Simulation summary

Y2NiPt4Al3 [P-4m2] by r2SCAN meta-GGA -> resistivity times mean free path along worst axis 25.2 ×10⁻¹⁶ Ω m²
AcAg2Zn3 [P6/mmm] by r2SCAN meta-GGA -> resistivity times mean free path along worst axis 13.1 ×10⁻¹⁶ Ω m²
ZrNiAl3 [Pnma] by r2SCAN meta-GGA -> resistivity times mean free path along worst axis 35.9 ×10⁻¹⁶ Ω m²
Ni1 P2 Ru1 Y1 [I-4m2] by r2SCAN meta-GGA -> resistivity times mean free path along worst axis 24.5 ×10⁻¹⁶ Ω m²
Al9 Hf1 Y2 [P4/mmm] by r2SCAN meta-GGA -> resistivity times mean free path along worst axis 22.6 ×10⁻¹⁶ Ω m²
La3Au9In2 [Immm] by r2SCAN meta-GGA -> resistivity times mean free path along worst axis 25.1 ×10⁻¹⁶ Ω m²
Mn9Fe4Ga11 [Cmmm] by r2SCAN meta-GGA -> resistivity times mean free path along worst axis 39.1 ×10⁻¹⁶ Ω m², spin polarisation of current -1 %
Ga1 P1 Te2 Y4 [P2/m] by r2SCAN+rVV10 -> resistivity times mean free path along worst axis 63.7 ×10⁻¹⁶ Ω m²
Mn2 Nb4 Si5 [Ibam] by r2SCAN meta-GGA -> resistivity times mean free path along worst axis 80.6 ×10⁻¹⁶ Ω m²
Zr2Al [Cmcm] by r2SCAN meta-GGA -> resistivity times mean free path along worst axis 20.3 ×10⁻¹⁶ Ω m²
Ag1 Cu1 Si2 Y1 [I-4m2] by r2SCAN meta-GGA -> resistivity times mean free path along worst axis 20.2 ×10⁻¹⁶ Ω m²
ZrAs2 (zirconium diarsenide) [Pnma] by r2SCAN meta-GGA -> resistivity times mean free path along worst axis 156 ×10⁻¹⁶ Ω m²
Ni1 Zn4 [I4/m] by r2SCAN meta-GGA -> resistivity times mean free path along worst axis 12.6 ×10⁻¹⁶ Ω m²
Ti2ReHg [P4/mmm] by r2SCAN meta-GGA -> resistivity times mean free path along worst axis 13.6 ×10⁻¹⁶ Ω m²
La2 Mg2 Ru1 [C2/c] by r2SCAN meta-GGA -> resistivity times mean free path along worst axis 30.6 ×10⁻¹⁶ Ω m²
CaCoGa [P4/nmm] by r2SCAN meta-GGA -> resistivity times mean free path along worst axis 114 ×10⁻¹⁶ Ω m²